First-principles data

Br3Hg2Te (10-2) surface in P21/c
functional: HSE06, as a correction to r2SCAN+rVV10
surface HSE06 ionization potential: 7.28 eV
surface electron affinity (EA) from the HSE06 hybrid functional: 4.56 eV

Br8Cl6H8N2S20ThW6 (001) surface in P-1
functional: HSE06, as a correction to r2SCAN+rVV10
surface HSE06 ionization potential: 5.23 eV
surface electron affinity (EA) from the HSE06 hybrid functional: 2.19 eV

BiLuO4 (111) surface in P4/nbm
functional: HSE06, as a correction to r2SCAN+rVV10
remark: a learned potential puts a cut that couldn't be used 0.12 J/m² lower
surface HSE06 ionization potential: 8.16 eV
depth of the HSE06 conduction band edge below the vacuum level at the most stable surface: 6.03 eV

AlGa2S2Se2 (0001) surface in P-3m1
functional: HSE06, as a correction to r2SCAN+rVV10
surface HSE06 ionization potential: 7.85 eV
surface electron affinity (EA) from the HSE06 hybrid functional: 5.49 eV

2H-BaNiO3 in P63/mmc, (10-10) surface
functional: HSE06, as a correction to r2SCAN+U+rVV10
surface HSE06 ionization potential: 5.22 eV
depth of the HSE06 conduction band edge below the vacuum level at the most stable surface: 1.97 eV

Cd2SSe (110) surface in I-42d
functional: HSE06, as a correction to r2SCAN+rVV10
surface HSE06 ionization potential: 6.44 eV
depth of the HSE06 conduction band edge below the vacuum level at the most stable surface: 4.59 eV

BaO3Pb2 (0001) surface in P-3, against: GaAs
functional: HSE06, as a correction to r2SCAN+rVV10
surface HSE06 ionization potential: 4.84 eV
surface electron affinity (EA) from the HSE06 hybrid functional: 1.88 eV

F6Li2V (001) surface in P-1
functional: HSE06, as a correction to r2SCAN+rVV10
surface HSE06 ionization potential: 9.54 eV
depth of the HSE06 conduction band edge below the vacuum level at the most stable surface: 6.78 eV

perovskite O3PrV (121) surface
functional: HSE06, as a correction to r2SCAN+rVV10
remark: 4f levels left out
surface HSE06 ionization potential: 4.97 eV
depth of the HSE06 conduction band edge below the vacuum level at the most stable surface: 2.31 eV

luzonite-type As4Ga3In (110) surface
functional: HSE06, as a correction to r2SCAN+rVV10
surface HSE06 ionization potential: 5.24 eV
depth of the HSE06 conduction band edge below the vacuum level at the most stable surface: 4.08 eV